Calculated properties

- CuPdRh<sub>2</sub>O<sub>6</sub> in Cmmm: r2SCAN+U net magnetization 0.27 Bohr magnetons per atom